First-principles data

formula; space group; case; method; result
tetragonal Y2O2Te; No. 139; -; HSE06+BSE; "binding energy of the lowest zero-momentum exciton 0.378 eV; photon energy of the first optically allowed exciton resonance 2.665 eV; BSE refractive index at 589 nm 2.957"
monoclinic BaNb2O6; No. 12; under uniaxial strain of -2.4% in the [001] direction, other dimensions fixed; G0W0+BSE; "binding energy of the lowest zero-momentum exciton 0.958 eV; BSE refractive index at 589 nm 2.062"
KClF2; P63/mmc; -; G0W0+BSE; "binding energy of the lowest zero-momentum exciton 4.712 eV; photon energy of the first optically allowed exciton resonance 5.593 eV; BSE refractive index at 589 nm 1.436"
orthorhombic RbKGaF5; No. 47; -; HSE06+BSE; "binding energy of the lowest zero-momentum exciton 2.217 eV; photon energy of the first optically allowed exciton resonance 6.351 eV; BSE refractive index at 589 nm 1.469"